DFT results

Crystal  Space group  Functional  Remark  Result
chalcopyrite zinc tin arsenide  -  r²SCAN  without LO-TO splitting  top optical phonon 236 cm⁻¹
AuGe₂  Pbca  optB86b-vdW  -  volume 19.8 Å³ per atom